DFT results

## TiS2 (titanium disulfide) in P-3m1
r2SCAN+rVV10 results
layer thickness between outermost nuclei: 2.81 Å
layer strain when freed: 0.0 %
layer spacing in the crystal: 5.74 Å
shortest contact between layers: 3.53 Å